DFT results

formula  space group  theory  result
B1 K3 S5 Sn1  P2₁/m, no. 11  r2SCAN+rVV10  volume of the unit cell 546.2 Å³; number of formula units Z 2
Cr1 Rb1 S2  R3m, no. 160  PBEsol0  volume of the unit cell (hexagonal axes) 250.1 Å³; number of atoms in the cell 12; volume per atom 20.84 Å³
Ba1 Pd3 Sb2  C2/m, no. 12  r2SCAN+rVV10  cell volume V (Z = 4) 555.6 Å³
C20H10O4  P-1  r2SCAN+rVV10  volume of the unit cell 679.3 Å³; number of atoms in the cell 68; volume per atom 9.990 Å³